Calculated properties

With DFT (r2SCAN), we obtain for orthorhombic AuNbPd (Pnma) a quadrupole coupling size (Pd) of 48.2 MHz and a highest NQR line (Pd) of 14.3 MHz.